Computed values

## HgS2Te2Zn3 (space group R3m)
rev-vdW-DF2 results
conventional cell volume (hexagonal axes): 616.1 Å³
number of atoms in the cell: 24

## MnO6Pd2Pt (space group Cmmm)
vdW-DF2 results
conventional cell volume: 248.9 Å³
number of formula units Z: 2
volume per atom: 12.44 Å³